Calculated properties

Task: estimate the r2SCAN with spin–orbit coupling result for electrons in BaCa2Te3 in P-3m1.
Answer: Seebeck coefficient at 300 K and a carrier concentration of 1e+18 cm⁻³ -489 μV K⁻¹, Seebeck coefficient at 300 K and a carrier concentration of 1e+19 cm⁻³ -293 μV K⁻¹, Seebeck coefficient at 300 K and a carrier concentration of 1e+20 cm⁻³ -120 μV K⁻¹ and Seebeck coefficient at 300 K and a carrier concentration of 1e+21 cm⁻³ -29 μV K⁻¹

Q: What does HSE06 with spin–orbit coupling give for electrons in La5O2NS4 in C2/m?
A: The Seebeck coefficient at 300 K and a carrier concentration of 1e+18 cm⁻³ is -527 μV K⁻¹, the Seebeck coefficient at 300 K and a carrier concentration of 1e+19 cm⁻³ is -331 μV K⁻¹, the Seebeck coefficient at 300 K and a carrier concentration of 1e+20 cm⁻³ is -158 μV K⁻¹ and the Seebeck coefficient at 300 K and a carrier concentration of 1e+21 cm⁻³ is -44 μV K⁻¹.

Task: estimate the HSE06 with spin–orbit coupling result for electrons in TlBF4 (thallium(I) tetrafluoroborate) in Pnma.
Answer: Seebeck coefficient at 300 K and a carrier concentration of 1e+18 cm⁻³ -542 μV K⁻¹, Seebeck coefficient at 300 K and a carrier concentration of 1e+19 cm⁻³ -346 μV K⁻¹, Seebeck coefficient at 300 K and a carrier concentration of 1e+20 cm⁻³ -163 μV K⁻¹ and Seebeck coefficient at 300 K and a carrier concentration of 1e+21 cm⁻³ -57 μV K⁻¹

Q: What does HSE06 with spin–orbit coupling give for holes in Y2ZnO4 in C2/m?
A: The Seebeck coefficient at 300 K and a carrier concentration of 1e+18 cm⁻³ is 593 μV K⁻¹, the Seebeck coefficient at 300 K and a carrier concentration of 1e+19 cm⁻³ is 395 μV K⁻¹, the Seebeck coefficient at 300 K and a carrier concentration of 1e+20 cm⁻³ is 204 μV K⁻¹ and the Seebeck coefficient at 300 K and a carrier concentration of 1e+21 cm⁻³ is 60 μV K⁻¹.